First-principles data

With a learned potential, harmonic, on a structure that the potential relaxed and DFT didn't, we obtain for Tl2HgS2 (Pnnm) a ratio of the lowest phonon gap's upper edge to its lower (1 if there is no gap) by a learned potential of 1.46, a zero-point energy by a learned potential of 22.4 meV per atom and a vibrational entropy at 298 K by a learned potential of 242.0 J/(mol K).